Formula, Space group, System, Theory, Result
tetragonal Al2 Au2 Ni1 Pd1 Ti2, P-4m2, -, r2SCAN, "number of electrons in occupied 5d states per Au atom 9.5; gold 5d band centre (filled states only, Fermi level at zero) -5.90 eV; number of electrons in occupied 3p states per Al atom 2.7; aluminum 3p band centre (filled states only, Fermi level at zero) -3.75 eV"
tetragonal Pd3 Pt2 Rh1, P4/mmm, -, r2SCAN, magnetisation μ0M 0.36 T; spin polarization at the Fermi level -18 %
monoclinic Cu2 F6 Pt1, C2/c, -, r2SCAN+U+rVV10, ⟨q_Bader⟩(Cu) 1.36 e; ⟨q_Bader⟩(Pt) 1.23 e; ⟨q_Bader⟩(F) -0.66 e
rhombohedral Cu2 O24 P6 Sb1 Ti3, R3, -, r2SCAN+U shifted to the HSE06 gap, calculated offset of the absorption onset above the band gap 0.00 eV; threshold energy for direct absorption of 10 per micrometer 1.34 eV; α_dir(589 nm) 24 per μm; ideal solar conversion efficiency of a 0.5 micron thick PV cell without phonon-assisted absorption 30.7 %
YGa3, Pm-3m, "(111) surface, 7.3 Å film", PBEsol, density of electronic states g(E) within roughly 0.2 eV on either side of the Fermi level 0.586 states/eV per atom
monoclinic Ag2 Hg1 S2 Se2 Sn1, C2, "Se-site Cl (Cl_Se), 1 in 8", r2SCAN, a-axis length 13.37 Å; cell parameter along the b axis 5.961 Å; c-axis length 5.992 Å; average distance from the dopant site to its 4 nearest neighbors 3.032 Å; lattice volume change on a per-atom basis 1.873 %
BaY2S3, P-3m1, -, LDA, density of electronic states g(E) within roughly 0.2 eV on either side of the Fermi level 0.364 states/eV per atom
ZrW3O8, Cm, -, PBEsol, density of electronic states g(E) within roughly 0.4 eV on either side of the Fermi level 0.336 states/eV per atom
monoclinic Fe2 La1 O6 Sr1, P21/m, -, r2SCAN+U, ⟨q_Bader⟩(Sr) 1.63 e; ⟨q_Bader⟩(La) 2.17 e; ⟨q_Bader⟩(Fe) 1.94 e; ⟨q_Bader⟩(O) -1.28 e
rhombohedral Am6 O12 U1, R-3, -, r2SCAN, U atomic magnetic moment μ(U) 0.94 μB; Am atomic magnetic moment μ(Am) 5.24 μB
tetragonal ordered Sc0.4In0.2Ga0.4N, I4mm, on the lattice of Sc2InAl2N5, HSE06, average distance from each atom to its closest neighbor 2.122 Å; ⟨d⟩ from the Ga site to its 6 NNs 2.171 Å
tetragonal As4 Pd3 Sc1 Sr2, P-4m2, -, r2SCAN, reflectance dip wavelength 700 nm; reflectivity at the dip wavelength 32 %